{"compound": "PbScIn9HfB12O36", "space_group": "P3, No. 143", "method": "r2SCAN", "unit cell volume [Å³]": 648.6, "number of formula units Z": 1}
{"compound": "Tl4CsI5", "space_group": "P4/mmm, No. 123", "method": "rev-vdW-DF2", "unit cell volume [Å³]": 388.8, "number of formula units Z": 1}
{"compound": "PdCo5", "space_group": "P4/mmm, No. 123", "method": "SevenNet-l3i5 (machine-learned potential)", "unit cell volume [Å³]": 71.19, "number of formula units Z": 1}
{"compound": "PbZnTe2", "space_group": "P-4m2", "method": "PBEsol+SOC", "unit cell volume [Å³]": 144.2, "number of atoms in the cell": 4, "volume per atom [Å³]": 36.04}
{"compound": "NbSc2KO6", "space_group": "R3, No. 146", "method": "LDA", "unit cell volume (hexagonal axes) [Å³]": 364.9, "number of atoms in the cell": 30}
{"compound": "GaInSeTe", "space_group": "P-3m1, No. 164", "method": "MACE-MPA-0+D3(BJ) (machine-learned potential)", "unit cell volume [Å³]": 236.9, "number of atoms in the cell": 8, "volume per atom [Å³]": 29.62}
{"compound": "AuBr", "space_group": "Fm-3m", "method": "PBE+D3(BJ)", "unit cell volume (8 atoms) [Å³]": 185.8, "volume per atom [Å³]": 23.22}
{"compound": "CoCa2TeO6", "space_group": "P2_1/c, No. 14", "method": "r2SCAN+U", "unit cell volume [Å³]": 235.8, "number of atoms in the cell": 20}
{"compound": "Al3InAs4", "space_group": "I4/mmm, No. 139", "method": "r2SCAN", "unit cell volume (16 atoms) [Å³]": 312.7}
{"compound": "SnSc2PbO6", "space_group": "P4/mmm, No. 123", "method": "PET-OMat-S (machine-learned potential)", "unit cell volume (Z = 1) [Å³]": 137.8}
{"compound": "Ir2RuCr", "space_group": "P4/mmm, No. 123", "method": "MACE-MPA-0 (machine-learned potential)", "unit cell volume [Å³]": 55.54, "number of atoms in the cell": 4}
{"compound": "rock-salt AlAs", "space_group": "Fm-3m", "method": "PBE", "unit cell volume (8 atoms) [Å³]": 149.5}
{"compound": "PtRe", "space_group": "P-3m1, No. 164", "method": "r2SCAN", "unit cell volume (4 atoms) [Å³]": 59.84, "volume per atom [Å³]": 14.96}
{"compound": "Ta2Ca2O7", "space_group": "Fd-3m, No. 227", "method": "revTPSS", "unit cell volume [Å³]": 1153, "number of formula units Z": 8, "volume per atom [Å³]": 13.10}
{"compound": "ScY3B8", "space_group": "P6/mmm, No. 191", "method": "MACE-MPA-0 (machine-learned potential)", "unit cell volume (12 atoms) [Å³]": 137.4, "volume per atom [Å³]": 11.45}
{"compound": "Al3Ni2Co", "space_group": "P4/mmm, No. 123", "method": "PBEsol", "unit cell volume (Z = 1) [Å³]": 69.84}